PBE predicts that LaSnPb$_2$ (P4/mmm, No. 123) has a volume of the unit cell of 119.6 Å³ and a number of atoms in the cell of 4.
r2SCAN predicts that LiAg$_2$VO$_4$ (P2/c, No. 13) has a volume of the unit cell (Z = 4) of 435.2 Å³ and a volume per atom of 13.60 Å³.
RPBE gives orthorhombic samarium chromite a volume of the unit cell (20 atoms) of 236.2 Å³ and a volume per atom of 11.81 Å³.
r2SCANh gives VReCl$_6$ (P$\bar{3}$1m, No. 162) a volume of the unit cell (8 atoms) of 209.5 Å³ and a volume per atom of 26.19 Å³.
r2SCAN+rVV10 predicts that LiSc(SO$_4$)$_2$ (P$\bar{4}$, No. 81) has a volume of the unit cell (12 atoms) of 195.0 Å³.
r2SCAN+rVV10 predicts that C$_5$H$_6$AgClN$_4$O$_6$ (P$\bar{1}$, No. 2) has a volume of the unit cell (Z = 2) of 478.4 Å³.
r2SCAN+rVV10 predicts that K$_2$PbCdSe$_4$ (I$\bar{4}$2m, No. 121) has a volume of the unit cell (Z = 2) of 452.6 Å³.
PBEsol+D3(BJ) gives ordered Zn$_{0.5}$Cd$_{0.5}$O$_2$ (P2$_1$/c, No. 14) a volume of the unit cell (12 atoms) of 128.4 Å³.
r2SCAN gives Rh$_2$AuGe (P4/mmm, No. 123) a volume of the unit cell (4 atoms) of 59.12 Å³.
PET-OMat-S (machine-learned potential) predicts that Ni3Cu3Sb2 (Pmm2) has a volume of the unit cell (Z = 1) of 109.6 Å³ and a volume per atom of 13.70 Å³.
r2SCAN+rVV10 gives Ti2Br3F3 (Amm2) a volume of the unit cell of 361.1 Å³ and a number of formula units Z of 2.
PBE+U gives Li$_6$SbFe$_5$O$_{12}$ (C2, No. 5) a volume of the unit cell of 506.4 Å³ and a number of atoms in the cell of 48.
MS2 gives alpha-copper(I) azide a volume of the unit cell (Z = 8) of 416.6 Å³.
HSEsol gives LiAgAl$_2$Te$_4$ (I$\bar{4}$, No. 82) a volume of the unit cell (Z = 2) of 470.7 Å³.
r2SCAN predicts that Ba$_2$Zn$_3$Ga (P6/mmm, No. 191) has a volume of the unit cell of 343.9 Å³ and a number of formula units Z of 2.
PBEsol gives PuTe (Pm-3m) a volume of the unit cell of 51.28 Å³ and a number of atoms in the cell of 2.
PBEsol predicts that ordered Zn$_{0.2}$Hg$_{0.8}$S$_{0.4}$Se$_{0.6}$ (I$\bar{4}$m2, No. 119) has a volume of the unit cell (20 atoms) of 521.8 Å³.
PET-OMat-S (machine-learned potential) predicts that Sc$_6$Co$_3$NiZn$_2$ (I4mm, No. 107) has a volume of the unit cell (Z = 2) of 396.2 Å³ and a volume per atom of 16.51 Å³.
PBEsol predicts that Ru$_3$PtNi$_2$ (Pmma, No. 51) has a volume of the unit cell of 152.8 Å³, a number of formula units Z of 2 and a volume per atom of 12.73 Å³.
BLYP predicts that Ti$_2$CoAl$_3$ (P4/mmm, No. 123) has a volume of the unit cell of 90.57 Å³ and a number of atoms in the cell of 6.
PBEsol gives Ba$_2$ZrNbO$_6$ (P4/mmm, No. 123) a volume of the unit cell of 140.6 Å³ and a number of atoms in the cell of 10.
r2SCAN predicts that Sr$_3$Pt (P6$_3$22, No. 182) has a volume of the unit cell of 339.8 Å³ and a number of formula units Z of 2.
r2SCAN predicts that BaSrCa$_2$Zn$_4$Si$_4$ (C2/m, No. 12) has a volume of the unit cell of 556.2 Å³, a number of formula units Z of 2 and a volume per atom of 23.18 Å³.
SevenNet-l3i5 (machine-learned potential) predicts that Ti$_5$In$_2$Sn (I4/mmm, No. 139) has a volume of the unit cell of 297.1 Å³ and a number of formula units Z of 2.
PBE gives germanium-I a volume of the unit cell (8 atoms) of 191.8 Å³.
r2SCAN gives TiRh5As (P4/mmm) a volume of the unit cell of 102.4 Å³ and a number of formula units Z of 1.
LDA gives Ga4N2PAs (P-42m) a volume of the unit cell of 124.9 Å³ and a number of formula units Z of 1.
r2SCAN+D3(BJ) gives orthorhombic SiS2 (Ibam) a volume of the unit cell (12 atoms) of 289.7 Å³ and a volume per atom of 24.14 Å³.
r2SCAN gives HfZr$_{26}$P$_{27}$ (Fm$\bar{3}$m, No. 225) a volume of the unit cell of 3996 Å³ and a number of atoms in the cell of 216.
HSE06 gives Ti4NiAu (P4/mmm) a volume of the unit cell of 93.86 Å³, a number of atoms in the cell of 6 and a volume per atom of 15.64 Å³.
r2SCAN gives PbNbO3 (Pm-3m) a volume of the unit cell of 66.85 Å³ and a number of formula units Z of 1.
PBEsol predicts that Ti$_2$NbAl$_5$ (P4/mmm, No. 123) has a volume of the unit cell (8 atoms) of 126.0 Å³.